First-principles data

berndtite (stannic sulfide) (P-3m1, No. 164), Er incorporated on the Sn sublattice
functional: DFT-HSE06
remark: 4f levels left out
transition level above valence band (+1/-1): 0.81 eV
transition level below conduction band (+1/-1): 1.59 eV

RbBiCr4O14 (P21/c), interstitial Bi
functional: r²SCAN with HSE06 band edges
remark: further charges may be stable
transition level above valence band (+1/0): 2.67 eV
transition level below conduction band (+1/0): 0.76 eV

MgSi2B12 (Pnma), Ga on Si's site, site 4c at 0.08 0.25 0.87
functional: r²SCAN with HSE06 band edges
transition level above valence band (0/-1): 1.17 eV
transition level below conduction band (0/-1): 1.47 eV

rhombohedral lithium hexafluorotantalate (R-3), tantalum on the lithium site (Ta_Li)
functional: r²SCAN with HSE06 band edges
transition level above valence band (+1/0): 7.04 eV
transition level below conduction band (+1/0): 1.57 eV
transition level above valence band (0/-1): 7.98 eV